DFT results

| Compound | Space group | Method | Unit-cell volume (Z = 2) [Å³] |
|---|---|---|---|
| CBrN | P4/nmm | rVV10 | 132.1 |